{"formula": "BiAgSbI", "sg": "R3m, No. 160", "xc": "PBE+D3(BJ)", "unit-cell volume (hexagonal axes) [Å³]": 362.4, "number of formula units Z": 3}